According to r2SCAN, Tl3BO3 (space group P63/m) has a Tl root mean square displacement (1D RMSD) at 298 K of 0.152 Å, a B root mean square displacement (1D RMSD) at 298 K of 0.123 Å and an O root mean square displacement (1D RMSD) at 298 K of 0.156 Å.
At the r²SCAN+rVV10 level, InPS$_{4}$ (space group P2$_{1}$/c) shows a hole effective mass m$_{h}$* at 5° from [001] of 1.0 m₀, an effective mass of holes in the b direction of 2.5 m₀ and a m* of holes at 5° from the normal to (100) of 13 m₀.
According to r2SCAN, Ca2AgAu6 (space group P-3m1) has a mean Bader charge on calcium atoms of 1.48 e, a mean Bader charge on silver atoms of -0.05 e and a mean Bader charge on gold atoms of -0.49 e.
At the r²SCAN+rVV10 level, amorphous Zr80Hf20 oxide (remark: a learned potential made the glass) shows a density ρ of 6.236 g cm⁻³, a Young modulus of 139.371 GPa, an average cation coordination number of 6.429, an average bond distance of 2.127 Å and a formation energy per atom (E$_{form}$) of -3.670 eV/atom.
According to r²SCAN+rVV10, Ca$_{3}$PN(110) covered by LaPb$_{3}$(110) (remark: this method failed a lab check: work of separation) has an interface separation energy of 1.34 J/m².
At the r²SCAN with HSE06 band edges level, O vacancy in Bi6ZnO7(PO4)2 (space group C2) (site 4c at 0.03 0.23 0.16, in the growth that favours it most) (remark: further charges may be stable) shows a formation energy (charge +2, Fermi level at VBM) of -3.93 eV, a formation energy (charge +1, Fermi level at VBM) of -0.79 eV and a formation energy (charge 0, Fermi level at VBM) of 1.74 eV.
According to r²SCAN+D3(BJ), GaInSeTe (space group P3m1) has an atomic volume of 30.0 Å3/atom.
At the r2SCAN level, SnPdBaSi$_{2}$ (space group I4mm) shows an E$_{form}$ of -0.50 eV/atom.